DFT results

Compound  Symmetry  Case  Method  Result
BaCdFP  #129  holes  HSE06+SOC  highest power factor over relaxation time (300 K) 17 ×10¹⁰ W/(m K² s); highest power factor over relaxation time (600 K) 36 ×10¹⁰ W/(m K² s); highest power factor over relaxation time (900 K) 52 ×10¹⁰ W/(m K² s)
Zn2(HPO3)2·5H2O  P-1  -  r2SCAN  electron effective mass 1.10 electron masses